## CaPtGe2 (Immm, orthorhombic)
r²SCAN results
11 component of the elastic stiffness tensor in Voigt notation: 162 GPa
12 component of the elastic stiffness tensor in Voigt notation: 44.6 GPa
13 component of the elastic stiffness tensor in Voigt notation: 69.2 GPa
22 component of the elastic stiffness tensor in Voigt notation: 226 GPa
23 component of the elastic stiffness tensor in Voigt notation: 61.9 GPa
33 component of the elastic stiffness tensor in Voigt notation: 162 GPa

## BaPtAuAl5 (Imm2)
r²SCAN results
44 component of the elastic stiffness tensor in Voigt notation: 48.6 GPa
55 component of the elastic stiffness tensor in Voigt notation: 53.1 GPa
66 component of the elastic stiffness tensor in Voigt notation: 68.5 GPa

## CaFe2SiC (Cmcm, orthorhombic)
r²SCAN results
11 component of the elastic stiffness tensor in Voigt notation: 143 GPa
12 component of the elastic stiffness tensor in Voigt notation: 64.3 GPa
13 component of the elastic stiffness tensor in Voigt notation: 115 GPa
22 component of the elastic stiffness tensor in Voigt notation: 234 GPa
23 component of the elastic stiffness tensor in Voigt notation: 44.1 GPa
33 component of the elastic stiffness tensor in Voigt notation: 226 GPa

## MnPd4CuGa2 (P4/mmm, tetragonal)
r²SCAN results
11 component of the elastic stiffness tensor in Voigt notation: 263 GPa
12 component of the elastic stiffness tensor in Voigt notation: 80.9 GPa
13 component of the elastic stiffness tensor in Voigt notation: 140 GPa
33 component of the elastic stiffness tensor in Voigt notation: 217 GPa
44 component of the elastic stiffness tensor in Voigt notation: 69.5 GPa
66 component of the elastic stiffness tensor in Voigt notation: -1.0 GPa